Calculations on Y$_5$Ga$_2$Te (space group I4/mcm) with DFT-r2SCAN yield a number of interstitial electrons per formula unit of 0.21.
With DFT-r2SCAN, we obtain for Hf$_2$Au$_3$ (space group P4/nmm) a number of interstitial electrons per formula unit of 0.04.
Calculations on CaMg$_9$Ga$_3$ (space group C2/m) with DFT-r2SCAN yield a number of interstitial electrons per formula unit of 0.66.
With DFT-r2SCAN, we obtain for Sr9In4 (space group I4/m) a number of interstitial electrons per formula unit of 0.39.
Calculations on Er$_4$Pt$_9$Al$_{24}$ (space group P-1) with DFT-r2SCAN yield a number of interstitial electrons per formula unit of 0.52.